Computed values

Within GGA-PBEsol, WMoSrS6 (C2) is found to have a volume of the conventional unit cell of 412.7 Å³, a number of formula units Z of 2 and a volume per atom of 22.93 Å³.

Ru11Ta (R32) was studied in GFN1-xTB (tight binding), where its unit cell volume (hexagonal axes, 36 atoms) equals 505.9 Å³.

Rb2CsKAg4Se4 (C2/m) was studied in GGA-PBEsol, where its cell volume equals 695.2 Å³ and its number of atoms in the cell equals 24.

Within r2SCAN+rVV10, CaTl3Li3I8 (R-3m) is found to have a unit-cell volume (hexagonal axes, 45 atoms) of 1611 Å³.

NiPt2CoFe6 (P4mm) was studied in r²SCAN, where its cell volume V equals 124.9 Å³ and its number of atoms in the cell equals 10.

Fe2O3 (Cmcm) was studied in r²SCAN, where its unit-cell volume equals 831.0 Å³ and its number of atoms in the cell equals 60.

Within GGA-PBEsol, Y3La2 (R-3m) is found to have a conventional cell volume (hexagonal axes) of 482.4 Å³ and a number of atoms in the cell of 15.

Within MACE-MPA-0 (machine-learned potential), SrLi2K2P2 (R-3m) is found to have a cell volume (hexagonal axes) of 643.3 Å³, a number of atoms in the cell of 21 and a volume per atom of 30.63 Å³.

diamond-cubic germanium (Fd-3m) was studied in GGA-PBEsol, where its cell volume V equals 182.7 Å³, its number of atoms in the cell equals 8 and its volume per atom equals 22.84 Å³.

AgY (Pm-3m) was studied in LDA, where its cell volume V equals 44.32 Å³ and its number of formula units Z equals 1.

Within r²SCAN, Pt2Ni9Ge (P4/mmm) is found to have a unit cell volume of 139.3 Å³ and a number of atoms in the cell of 12.

Within GGA-PBEsol, C15 Ru2La (Fd-3m) is found to have a unit cell volume of 439.1 Å³ and a number of atoms in the cell of 24.

TaSi5C3Ge3 (Cm) was studied in GFN1-xTB (tight binding), where its volume of the conventional unit cell (Z = 2) equals 382.6 Å³.

Within MACE-MPA-0 (machine-learned potential), PbCaTe2 (P4/mmm) is found to have a unit cell volume (Z = 1) of 137.5 Å³.

In2GaAlP3Bi (Cm) was studied in GGA-PBEsol, where its unit cell volume (Z = 2) equals 404.9 Å³.

Hf6GeSb2 (P-62m) was studied in r²SCAN, where its cell volume equals 188.7 Å³ and its number of formula units Z equals 1.

Fe2SrSe6 (P-31m) was studied in GGA-PBEsol, where its conventional cell volume equals 202.6 Å³ and its number of atoms in the cell equals 9.

Cr2VSi6 (C222) was studied in r²SCAN, where its unit cell volume equals 214.4 Å³ and its number of formula units Z equals 2.

Al2YGe2 (P-3m1) was studied in SevenNet-0 (machine-learned potential), where its unit cell volume equals 105.5 Å³ and its number of atoms in the cell equals 5.

Within rMS-RPBEl, Ra4AsP3H4 (R3m) is found to have a unit cell volume (hexagonal axes) of 1013 Å³, a number of atoms in the cell of 36 and a volume per atom of 28.15 Å³.

GeIr2O6 (C2/m) was studied in r2SCAN+rVV10, where its conventional cell volume equals 178.9 Å³, its number of formula units Z equals 2 and its volume per atom equals 9.940 Å³.

Within GGA-PBEsol, Mg2Zn3Te5 (Imm2) is found to have a unit cell volume of 600.4 Å³, a number of atoms in the cell of 20 and a volume per atom of 30.02 Å³.

Within r2SCAN+U, MnAgF3 (I4/mcm) is found to have a unit cell volume of 269.0 Å³, a number of formula units Z of 4 and a volume per atom of 13.45 Å³.

Within GGA-PBEsol, AlNiRuNb (F-43m) is found to have a volume of the conventional unit cell of 221.8 Å³ and a number of atoms in the cell of 16.